First-principles data

1. orthorhombic Ca$_2$Pd$_4$Bi$_3$ in No. 64: DFT-r2SCAN Bader partial charge averaged over Ca sites 1.42 e, Bader partial charge averaged over Pd sites -0.68 e, Bader partial charge averaged over Bi sites -0.04 e
2. tetragonal Pd$_5$Zn$_2$Al in No. 139: DFT-r2SCAN Bader partial charge averaged over Pd sites -0.52 e, Bader partial charge averaged over Zn sites 0.48 e, Bader partial charge averaged over Al sites 1.66 e
3. monoclinic RbV$_5$Se$_8$ in No. 12: DFT-r2SCAN Bader partial charge averaged over Rb sites 0.83 e, Bader partial charge averaged over V sites 1.37 e, Bader partial charge averaged over Se sites -0.96 e
4. tetragonal Mg$_2$RhPt in No. 123: DFT-r2SCAN Bader partial charge averaged over Mg sites 1.61 e, Bader partial charge averaged over Rh sites -1.57 e, Bader partial charge averaged over Pt sites -1.64 e